- triclinic In4Si3GeO14 (P1): DFT-PBEsol (remark: doubtful: the cell isn't fully relaxed) hole eff. mass (directional harmonic avg.) 1.883 m_0, G_H 58.45 GPa, VRH-averaged elastic modulus E 154.0 GPa, largest normal-mode wavenumber at the simulation cell's Brillouin-zone center 1156 cm⁻¹, ΔH_mix relative to In2Si2O7 (P21/c) and In2Ge2O7 (P21/c) 4.037 meV/atom, ν_VRH 0.317
- AgCuCdSnSe2S2 (P1): hybrid DFT (HSE06) hole eff. mass (directional harmonic avg.) 0.307 m_0, ΔH_mix relative to AgCuCdSnSe4 (I-4) and AgCuCdSnS4 (I-4) 2.585 meV/atom
- MgCdZn2Se4 (P-42m): DFT (r2SCAN) hole eff. mass (directional harmonic avg.) 0.344 m_0
- Xe (Im-3m): mTASK (remark: doubtful) hole eff. mass (directional harmonic avg.) 2.792 m_0